Calculated properties

HgSnS3 in C2221 was studied in DD-r2SCANH with spin-orbit coupling, where its calculated bandgap energy equals 2.33 eV. Within DFT (LDA), a sheet of ZrAsBr (two layers, turned 180°, As over As) is found to have a calculated bandgap energy of 0.81 eV. KLiNb2O6 in P-3, #147 was studied in r2SCAN+rVV10, where its calculated bandgap energy equals 4.37 eV. Within rev-vdW-DF2, LiPaN2 in R-3m is found to have a calculated bandgap energy of 1.75 eV. Within DD-r2SCANH with spin-orbit coupling, CaTa2O6 (calcium metatantalate) in P-31m, #162 is found to have a calculated bandgap energy of 6.95 eV. When CaTa2O6 (phase not stated) is measured, the band gap is 4.0 eV. elpasolite cesium sodium gadolinium chloride was studied in DFT-HSE06, where its calculated bandgap energy equals 6.32 eV. Within DFT (LDA), Si8C7Ge in Pm, #6 (+2.25% uniaxial strain along [001]) is found to have a calculated bandgap energy of 0.00 eV. Within DFT-r2SCAN, the (001) surface of ZrTi2N3 in Immm (9.2 Å film) is found to have a calculated bandgap energy of 0.00 eV.